First-principles data

When hexagonal titanium (space group No. 191) is calculated with PBEsol, the unit-cell volume (3 atoms) is 49.34 Å³.

When stannite Cu$_{2}$HgSnSe$_{4}$ (space group No. 121) is calculated with PBEsol, the unit-cell volume is 387.5 Å³ and the number of atoms in the cell is 16.

We ran r2SCAN on monoclinic BaSrHf3S8 (space group Cm, monoclinic) and found that its unit-cell volume (26 atoms) is 687.7 Å³.

We ran vdW-DF3-opt2 on K4Nb2S11 (space group Pca21) and found that its unit-cell volume is 1714 Å³, its number of atoms in the cell is 68 and its volume per atom is 25.20 Å³.

When trigonal CaSiTeO$_{6}$ (space group No. 149) is calculated with r2SCAN, the unit-cell volume is 106.4 Å³ and the number of atoms in the cell is 9.

When TiTaMo (space group Imma) is calculated with EAM (force field), the unit-cell volume is 212.2 Å³ and the number of atoms in the cell is 12.

We ran PBEsol on tetragonal W$_{7}$Nb (space group No. 115) and found that its unit-cell volume is 129.1 Å³ and its number of formula units Z is 1.

When CaSn2Te3 (space group P-3m1) is calculated with r2SCAN+rVV10, the unit-cell volume is 193.5 Å³, the number of atoms in the cell is 6 and the volume per atom is 32.25 Å³.

When hexagonal PtPd (space group No. 187) is calculated with r2SCAN, the unit-cell volume is 30.41 Å³ and the number of atoms in the cell is 2.

We ran r2SCAN on triclinic Li$_{4}$Bi$_{2}$O$_{5}$ (space group No. 2) and found that its unit-cell volume (22 atoms) is 284.0 Å³.

When hexagonal WReS$_{4}$ (space group No. 187) is calculated with r2SCAN+D3(BJ), the unit-cell volume (6 atoms) is 107.7 Å³.

We ran PBEsol on CaMg14Nb (space group P-6m2) and found that its unit-cell volume (Z = 1) is 363.0 Å³.